Simulation summary

La2Zn3 [Cmcm]
functional: r2SCAN
elastic constant (C44): 26.2 GPa
elastic constant (C55): 18.5 GPa
elastic constant (C66): 8.8 GPa

Hf2TiIr3 [Immm]
functional: r2SCAN
elastic constant (C11): 334 GPa
elastic constant (C12): 174 GPa
elastic constant (C13): 124 GPa
elastic constant (C22): 366 GPa
elastic constant (C23): 178 GPa
elastic constant (C33): 362 GPa

ZrTa2C [Cmmm]
functional: r2SCAN
elastic constant (C44): 2.8 GPa
elastic constant (C55): 77.3 GPa
elastic constant (C66): 107 GPa

Sr2ZnP2 [Cmc21]
functional: r2SCAN+rVV10
elastic constant (C44): 27.2 GPa
elastic constant (C55): 43.0 GPa
elastic constant (C66): 42.0 GPa

Y4RhSn8 [Pmm2]
functional: r2SCAN
elastic constant (C44): 33.3 GPa
elastic constant (C55): 33.9 GPa
elastic constant (C66): 50.9 GPa

Sr2Pt5Ga4 [Fmmm]
functional: r2SCAN
elastic constant (C44): 43.3 GPa
elastic constant (C55): 66.9 GPa
elastic constant (C66): 45.7 GPa

Zn2Ta2O7 [C2/c]
functional: r2SCAN
remark: elastically unstable
elastic constant (C44): -4.8 GPa
elastic constant (C55): 39.6 GPa
elastic constant (C66): 33.9 GPa
elastic constant (C15): -0.3 GPa
elastic constant (C25): 1.3 GPa
elastic constant (C35): 12.6 GPa

indium trichloride [C2/m]
functional: r2SCAN+rVV10
elastic constant (C11): 43.7 GPa
elastic constant (C12): 18.2 GPa
elastic constant (C13): 5.2 GPa
elastic constant (C22): 44.9 GPa
elastic constant (C23): 5.0 GPa
elastic constant (C33): 22.8 GPa

CaCu2F8 [I422]
functional: r2SCAN
elastic constant (C11): 42.1 GPa
elastic constant (C12): 40.5 GPa
elastic constant (C13): 27.3 GPa
elastic constant (C33): 82.2 GPa
elastic constant (C44): 2.2 GPa
elastic constant (C66): 25.9 GPa

BaIn2Se4 [Cccm]
functional: r2SCAN+rVV10
elastic constant (C44): 15.1 GPa
elastic constant (C55): 12.4 GPa
elastic constant (C66): 18.5 GPa

AgGaSn [Cm]
functional: r2SCAN
elastic constant (C11): 94.8 GPa
elastic constant (C12): 62.9 GPa
elastic constant (C13): 49.7 GPa
elastic constant (C22): 77.3 GPa
elastic constant (C23): 53.6 GPa
elastic constant (C33): 111 GPa

Bi2PdO4 [P4/ncc]
functional: r2SCAN
elastic constant (C11): 68.7 GPa
elastic constant (C12): 55.2 GPa
elastic constant (C13): 36.3 GPa
elastic constant (C33): 106 GPa
elastic constant (C44): 18.9 GPa
elastic constant (C66): 64.8 GPa

CaMg(PO4)F [C2/c]
functional: r2SCAN
elastic constant (C46): 24.0 GPa

Ta3S5 [P1]
functional: r2SCAN
elastic constant (C45): -2.7 GPa
elastic constant (C46): 10.2 GPa
elastic constant (C56): 0.5 GPa

La6PdZn5 [Cmmm]
functional: r2SCAN
elastic constant (C44): 23.3 GPa
elastic constant (C55): 29.1 GPa
elastic constant (C66): 17.0 GPa

bismuth disulfide [P21]
functional: r2SCAN+rVV10 and r2SCAN
elastic constant (C46): -0.1 GPa